Q: What does r2SCAN meta-GGA give for Mn2CoRh9 (P4/mmm)?
A: The energy above the hull (EAH) is 20 meV/atom, the cohesive energy (E_coh) is 5.15 eV/atom, the electronic DOS g(E_F) is 0.98 per eV per atom, the bare linear specific-heat coefficient γ_b is 27.8 mJ/(mol K²) and the D_calc is 11.19 g cm⁻³.

Task: estimate the r2SCAN+rVV10 result for monoclinic ordered AgGaTe1.5S0.5 (C2).
Answer: entropy of lattice vibrations at 50 K 34.0 J/(mol K), entropy of lattice vibrations at 100 K 74.8 J/(mol K), entropy of lattice vibrations at 200 K 131.6 J/(mol K), entropy of lattice vibrations at 298 K 168.8 J/(mol K), entropy of lattice vibrations at 600 K 236.8 J/(mol K) and entropy of lattice vibrations at 1000 K 287.6 J/(mol K)

Q: What does r2SCAN meta-GGA give for tetragonal FeRh4Pt (P4/mmm)?
A: The energy above the hull (EAH) is 92 meV/atom, the cohesive energy (E_coh) is 5.40 eV/atom, the electronic DOS g(E_F) is 1.06 per eV per atom, the bare linear specific-heat coefficient γ_b is 15.00 mJ/(mol K²), the D_calc is 13.31 g cm⁻³ and the formation enthalpy with spin-orbit coupling is -0.048 eV/atom.

Task: estimate the PBEsol+DMFT result for Pt5NiSb (P4/mmm).
Answer: γ_el 21.210 mJ/(mol K²)

Task: estimate the PBEsol+DMFT result for orthorhombic Cr4Cu2CN (Pmm2) (-1.5% [001] uniaxial strain) (remark: doubtful: differences from other cells or methods may come from unequal k-meshes, smearings or other settings).
Answer: γ_el 22.720 mJ/(mol K²)

Task: estimate the r2SCAN meta-GGA result for monoclinic Fe2Pt8Cu (C2/m).
Answer: energy above the hull (EAH) 48 meV/atom, cohesive energy (E_coh) 5.55 eV/atom, electronic DOS g(E_F) 0.70 per eV per atom, bare linear specific-heat coefficient γ_b 18.1 mJ/(mol K²), D_calc 17.98 g cm⁻³ and formation enthalpy with spin-orbit coupling -0.197 eV/atom

Task: estimate the GGA-PBEsol result for rhombohedral LuTlS2 (R-3m).
Answer: entropy (298.15 K) 160.96 J/(mol K)

Task: estimate the r2SCAN meta-GGA result for tetragonal Cr3AsN (I4/mcm).
Answer: energy above the hull (EAH) 137 meV/atom, cohesive energy (E_coh) 3.99 eV/atom, electronic DOS g(E_F) 0.53 per eV per atom, bare linear specific-heat coefficient γ_b 6.20 mJ/(mol K²) and D_calc 6.83 g cm⁻³

Task: estimate the PBEsol+DMFT result for Ti2HfSn (Cmcm).
Answer: γ_el 7.468 mJ/(mol K²)

Task: estimate the r2SCAN, quasi-harmonic to first order, at constant pressure, with the electrons' part, if any result for orthorhombic Sc2InAl2 (Cmmm).
Answer: C_P (r²SCAN, T = 300 K) 118.0 J/(mol K)

Task: estimate the PBEsol+DMFT result for cubic perovskite BaMoO3 (Pm-3m).
Answer: γ_el 8.295 mJ/(mol K²)

Task: estimate the r2SCAN meta-GGA result for tetragonal Hf4Co4Ge7 (I4/mmm).
Answer: energy above the hull (EAH) 16 meV/atom, cohesive energy (E_coh) 5.26 eV/atom, electronic DOS g(E_F) 0.46 per eV per atom, bare linear specific-heat coefficient γ_b 16.2 mJ/(mol K²), D_calc 10.94 g cm⁻³ and formation enthalpy with spin-orbit coupling -0.488 eV/atom

Q: What does r2SCAN meta-GGA give for tetragonal Mg4CuAg (I422)?
A: The energy above the hull (EAH) is 28 meV/atom, the cohesive energy (E_coh) is 2.37 eV/atom, the electronic DOS g(E_F) is 0.31 per eV per atom, the bare linear specific-heat coefficient γ_b is 4.44 mJ/(mol K²) and the D_calc is 3.89 g cm⁻³.

Q: What does r2SCAN meta-GGA give for Ti5Al2Sn (I4/mmm)?
A: The energy above the hull (EAH) is 12 meV/atom, the cohesive energy (E_coh) is 4.61 eV/atom, the electronic DOS g(E_F) is 0.71 per eV per atom, the bare linear specific-heat coefficient γ_b is 13.28 mJ/(mol K²), the D_calc is 5.03 g cm⁻³ and the formation enthalpy with spin-orbit coupling is -0.382 eV/atom.

Measurements on unstrained Nb3Si (A15, Pm-3n) find a Sommerfeld coefficient of 24 mJ/(mol K²).
Task: estimate the PBEsol+DMFT result for Cr3Si-type Nb3Si ((111) plane strained biaxially by +2.4%, remaining dimensions unchanged).
Answer: γ_el 14.760 mJ/(mol K²)

Q: What does r2SCAN meta-GGA give for orthorhombic Cu3MnTe2S2 (Cmm2)?
A: The energy above the hull (EAH) is 76 meV/atom, the cohesive energy (E_coh) is 3.49 eV/atom, the electronic DOS g(E_F) is 0.37 per eV per atom, the bare linear specific-heat coefficient γ_b is 6.96 mJ/(mol K²), the D_calc is 5.26 g cm⁻³ and the formation enthalpy with spin-orbit coupling is -0.322 eV/atom.